DFT (r2SCAN) run on BaTi4(PO4)6 (space group R-3) finished: mean atomic volume = 13.2 Å³ per atom
r2SCAN+rVV10 with HSE06 band edges run on Cr2AlC(0001)/PbTi3O7(001) stack (remark: this method failed a lab check: a barrier's change between two metals on one substrate) finished: Schottky barrier Φ_n = 0.59 eV, Schottky barrier Φ_p = 2.69 eV
DFT (r2SCAN) run on Sc3MgO (space group Cm) finished: Sc 3d partial density of states at the Fermi level per eV per Sc atom = 1.02, O 2p partial density of states at the Fermi level per eV per O atom = 0.036
r2SCAN with spin–orbit coupling run on Sr2CaAsN (space group Imma), p-type transport (remark: The undoped crystal's own electrons and holes change the coefficient by 10 μV/K or more up to 10¹⁸ per cm³ at 900 K, and the second set's often at heavier doping and lower temperature too. Those values hang on the gap, and on giving electrons and holes the same relaxation time. r2SCAN usually makes a gap too narrow. HSE06 gives these bands a gap of 1.09 eV) finished: thermopower at 900 K for a doping level of 1e+18 cm⁻³ = 341 uV/K, thermopower at 900 K for a doping level of 1e+19 cm⁻³ = 437 uV/K, thermopower at 900 K for a doping level of 1e+20 cm⁻³ = 265 uV/K, thermopower at 900 K for a doping level of 1e+21 cm⁻³ = 140 uV/K
r2SCAN with HSE06 band edges run on BaInGaF6 (space group P3m1), Ba_In finished: no. of unpaired electrons for defect charge +1 = 0.00, no. of unpaired electrons for defect charge 0 = 1, no. of unpaired electrons for defect charge -1 = 0.00
r2SCAN+rVV10 shifted to the HSE06 gap run on K3NdBi2Se6 (space group C2/m) (remark: 4f levels left out) finished: calculated absorption onset energy minus bandgap = 0.37 eV, lowest photon energy with direct absorption coefficient α_dir ≥ 10 μm⁻¹ = 3.05 eV, coefficient of direct absorption for 589 nm light = 0.00 per μm, limiting efficiency of a 0.5-micrometre-thick solar cell based on the direct absorption spectrum = 4.6 %
DFT (r2SCAN) run on KBa2P5O15 (space group Pc) finished: second-order elastic constant C46 = 3.6 GPa
PET-MAD, anharmonic (SCPH), at 300 K, on a structure that the potential relaxed and DFT didn't run on Heusler ScPt2In, temperature: 300 finished: volume at 300 K from SCPH with a machine-learned potential = 17.77 Å³ per atom
DFT (r2SCAN) run on Nb2V3Si (space group R-3m) finished: formation enthalpy = -0.35 eV per atom
DFT (r2SCAN) run on Ag2Au4In (space group I4/mmm) finished: distance between nearest silver atoms = 2.82 Å, closest Ag–Au contact distance = 2.85 Å, closest Au–In contact distance = 2.86 Å
DFT (r2SCAN) run on Ba2CoPtN (space group P4/mmm), at 2 GPa finished: mean atomic volume = 22.4 Å³ per atom
r2SCAN+rVV10 run on PtTe2 contact to monolayer MoSe2 finished: unrelaxed separation energy per unit area = 0.289 J/m², interface distance d = 3.51 Å, work function Φ of the contact = 4.42 eV, E_vac(with sheet) − E_vac(without sheet) = 0.0325 eV
DFT (r2SCAN) run on YCoSn (space group Pnma) finished: second-order elastic constant C44 = 61.1 GPa, second-order elastic constant C55 = 54.9 GPa, second-order elastic constant C66 = 55.9 GPa
r2SCAN+rVV10 run on CdTe2 (space group Pa-3) finished: G = 18 GPa, modulus of elasticity in tension = 47 GPa
r2SCAN+SOC run on C3Si4Ge7 (space group R3m) finished: calculated bandgap energy = 0.00 eV
DFT (r2SCAN) run on Ta5Ru6Cu (space group Immm) finished: D(E_F) with spin-orbit interaction = 0.54 per eV per atom, atomisation energy per atom including spin-orbit effects = 6.89 eV per atom